{"formula": "CrZn3", "sg": "Cmcm", "xc": "DFT (r2SCAN)", "Cr-3d N(E_F) per eV per Cr atom": 0.62, "Zn-3d N(E_F) per eV per Zn atom": 0.009}